Simulation summary

MnEu2H6 [Fm-3m] by r2SCAN => distance to the next valence band of its spin 0.00 eV
Np2TlRb3S6 [C2/m] by r2SCAN+rVV10 => distance to the next valence band of its spin 0.18 eV
Ni6LiO6F [I4/mmm] by r2SCAN+U => distance to the next valence band of its spin 0.01 eV
RhTlF5 [C2/c] by r2SCAN => distance to the next valence band of its spin 0.00 eV
Na2Ru3O8 [C2/m] by r2SCAN => distance to the next valence band of its spin 0.17 eV
CoN2H6Cl2 [C2/m] by r2SCAN+U+rVV10 => distance to the next valence band of its spin 0.00 eV
ZnFeTiP3O12 [R3c] by r2SCAN+U => distance to the next valence band of its spin 0.01 eV
Fe3YBa2O8 [P4/mmm] by r2SCAN+U => distance to the next valence band of its spin 1.08 eV
ZrFeBr7 [Pc] by r2SCAN+U+rVV10 => distance to the next valence band of its spin 0.00 eV
IrZnBaO5 [C2/c] by r2SCAN => distance to the next valence band of its spin 0.00 eV
Na6CuF12 [R-3] by r2SCAN => distance to the next valence band of its spin 0.00 eV, distance to the valence top of the other spin 0.70 eV
Tl9CeTe6 [I4/m] by r2SCAN+rVV10 => distance to the next valence band of its spin 0.03 eV, distance to the valence top of the other spin 0.04 eV
Ba2NiTe3O12 [R-3m] by r2SCAN+U => distance to the next valence band of its spin 0.02 eV
BiCu2O6P [Pnma] by r2SCAN => distance to the next valence band of its spin 0.00 eV
C12H16Cu3N16O2 [C2/m] by r2SCAN+rVV10 => distance to the next valence band of its spin 0.00 eV
MgCrO5P [C2/c] by r2SCAN+U => distance to the next valence band of its spin 0.00 eV